According to r²SCAN+U, NaMgCrF6 (space group P-31c) has a mean Cr spin magnetic moment including the spin polarization it induces of 3 Bohr magnetons.